| Formula | Symmetry | Functional | Remark | Result |
|---|---|---|---|---|
| BCoLuN | P4/nmm | DFT-HSE06 | - | conventional cell volume (8 atoms) 85.05 Å³ |
| FeIr2Mo | Pmmm | TM | not the ground state | conventional cell volume 55.25 Å³; number of formula units Z 1 |
| Zn4Sn3SiAs8 | C2 | PET-OMAD-S (machine-learned potential) | - | conventional cell volume (32 atoms) 772.3 Å³ |
| Cd5Se4Te | R-3m | PET-MAD-S 1.6 (machine-learned potential) | - | volume of the unit cell (hexagonal axes, 30 atoms) 718.1 Å³; volume per atom 23.94 Å³ |
| B1 OSr | - | rigid-ion Morse (force field) | - | unit cell volume 136.2 Å³; number of formula units Z 4 |
| Ce3O8Zr | C2/m | MACE-MPA-0+D3(BJ) (machine-learned potential) | - | volume of the conventional unit cell (Z = 2) 307.3 Å³ |
| Ge2PdRu | P21 | DFT-PBEsol | - | cell volume V 115.3 Å³; number of formula units Z 2 |
| S3Sn2Tl2 | C2/c | DFT-r2SCAN | - | unit-cell volume (28 atoms) 803.0 Å³ |